First-principles data

Task: estimate the HSEsol result for BaCa7Sn4Se16 (C2/m).
Answer: volume of the unit cell 1626 Å³ and number of formula units Z 2

Task: estimate the GGA-PBEsol result for MoRh2 (Immm).
Answer: volume of the unit cell (6 atoms) 84.16 Å³